DFT results

Task: estimate the HSE06 result for the Pd_Cu⁰ defect in SnCuPdSc (space group F4̄3m) (supercell size: 32 atoms).
Answer: mean density of states in a window of roughly ±0.4 eV centred on E_F 0.272 states/eV per atom

Task: estimate the WC result for Ti₃Si₃Mo₂Ru₄ (space group I4/mmm).
Answer: mean density of states in a window of roughly ±0.4 eV centred on E_F 0.543 states/eV per atom

Task: estimate the vdW-DF-cx result for NbZrHf₂S₈ (space group P3m1).
Answer: mean density of states in a window of roughly ±0.4 eV centred on E_F 0.236 states/eV per atom

Q: What does LDA give for Au2SbTe (space group Cm)?
A: The mean density of states in a window of roughly ±0.4 eV centred on E_F is 0.440 states/eV per atom.

Q: What does HSE06 give for Ni₅CuAg₂Ru₄ (space group Cm) (Cm ordering, 33% unlike pairs) (remark: doubtful: the run may have ended in a false, metastable or unconverged electronic or spin state)?
A: The mean density of states in a window of roughly ±0.4 eV centred on E_F is 0.344 states/eV per atom and the degree of spin polarisation around E_F is -36.27 %.

Task: estimate the HSE06 result for the V_Y⁰ defect in Ni₅YB₂ (space group Immm) (supercell size: 32 atoms).
Answer: mean density of states in a window of roughly ±0.4 eV centred on E_F 0.331 states/eV per atom

Q: What does LDA give for Ca2SiTe4 (space group Imma) (Imma order with 46% unlike pairs)?
A: The mean density of states in a window of roughly ±0.4 eV centred on E_F is 0.465 states/eV per atom.

Q: What does r2SCAN give for Y2ScGaC (space group P4/mmm)?
A: The mean density of states in a window of roughly ±0.4 eV centred on E_F is 0.274 states/eV per atom.

Task: estimate the LDA result for Ru2Ir9Co (space group P4/mmm).
Answer: mean density of states in a window of roughly ±0.4 eV centred on E_F 0.993 states/eV per atom

Q: What does mBEEF give for SnAuBa (space group Pnma)?
A: The mean density of states in a window of roughly ±0.4 eV centred on E_F is 0.567 states/eV per atom.

Q: What does HISS give for the Sc_Pu defect in RuPuB₄ (space group Cmmm) (1/4 substitution) (remark: not the ground state)?
A: The mean density of states in a window of roughly ±0.4 eV centred on E_F is 0.091 states/eV per atom, the degree of spin polarisation around E_F is 8.55 %, the total magnetic moment per cell is 15.05 Bohr magnetons and the largest local magnetic moment (spin contribution) is 4.441 Bohr magnetons.

Q: What does PBEsol give for a neutral Sr vacancy in Ba3SrMg8 (space group R3m) (48-atom cell)?
A: The mean density of states in a window of roughly ±0.4 eV centred on E_F is 0.887 states/eV per atom.

Task: estimate the rev-vdW-DF2 result for NTe (space group P-6m2).
Answer: mean density of states in a window of roughly ±0.4 eV centred on E_F 0.506 states/eV per atom and energy relative to the Cmcm phase 492.6 meV per atom

Q: What does PBEsol give for awaruite (FeNi₃)?
A: The mean density of states in a window of roughly ±0.4 eV centred on E_F is 0.863 states/eV per atom, the degree of spin polarisation around E_F is -59.48 % and the largest local magnetic moment (spin contribution) is 2.872 Bohr magnetons.
As measured, FeNi3 (Pm-3m) has an ordered moment of 2.97 μB (Cu3Au type, for Fe, ordered, neutron diffraction).

Q: What does rVV10 give for a neutral Ni vacancy in Fe3Ni (space group R-3m) (32-atom cell)?
A: The mean density of states in a window of roughly ±0.4 eV centred on E_F is 1.042 states/eV per atom, the degree of spin polarisation around E_F is -32.39 %, the total magnetic moment per cell is 64.76 Bohr magnetons and the largest local magnetic moment (spin contribution) is 2.527 Bohr magnetons.

Task: estimate the vdW-DF3-opt1 result for the V_Ge⁰ defect (next to 5 Ge, 1 Nb and 4 Ti) in NbTi₃Ge₈ (space group C222) (supercell size: 24 atoms).
Answer: mean density of states in a window of roughly ±0.4 eV centred on E_F 0.487 states/eV per atom

Q: What does HISS+SOC give for Ir₃Nb (space group P6₃/mmc)?
A: The mean density of states in a window of roughly ±0.4 eV centred on E_F is 0.257 states/eV per atom.

Task: estimate the LDA result for BaAu2GaIn (space group F222).
Answer: mean density of states in a window of roughly ±0.4 eV centred on E_F 0.555 states/eV per atom

Task: estimate the r2SCAN+D3(BJ)-ATM result for the K_La defect in Al₂LaBaO₆ (space group Fm3̄m) (1/4 substitution) (remark: doubtful: the average over energy may be far from the value at the Fermi level itself, and can even change the other way).
Answer: mean density of states in a window of roughly ±0.4 eV centred on E_F 0.695 states/eV per atom

Q: What does PBEsol give for ZnCuAg3 (space group Cm) (on the lattice of ZnAuAg3)?
A: The mean density of states in a window of roughly ±0.4 eV centred on E_F is 0.284 states/eV per atom.

Task: estimate the HSE06 result for Al₄Pt₁₁Sn (space group Pm) (two dopants in close proximity).
Answer: mean density of states in a window of roughly ±0.4 eV centred on E_F 0.188 states/eV per atom

Q: What does HSE12s give for La2Lu2Si2O (space group I4/mmm)?
A: The mean density of states in a window of roughly ±0.4 eV centred on E_F is 0.626 states/eV per atom.

Task: estimate the BEEF-vdW result for MoV₂Se₆ (space group P1) (P1 ordering).
Answer: mean density of states in a window of roughly ±0.4 eV centred on E_F 0.488 states/eV per atom

Q: What does r2SCAN give for Ca6VO8 (space group Fm-3m)?
A: The mean density of states in a window of roughly ±0.4 eV centred on E_F is 0.271 states/eV per atom, the degree of spin polarisation around E_F is 100 % and the largest local magnetic moment (spin contribution) is 1.012 Bohr magnetons.